Simulation summary

Compound; Symmetry; Method; Electronic density of states at the Fermi level N(E_F) [per eV per atom]
monoclinic Bi2In4Ba3; C2/m; r2SCAN+rVV10; 0.20
Sc2NbCu; P4/mmm; r2SCAN meta-GGA; 0.77
La3RhSn2; Pnma; r2SCAN meta-GGA; 0.14
tetragonal CoMnLaP2; I-4m2; r2SCAN meta-GGA; 0.54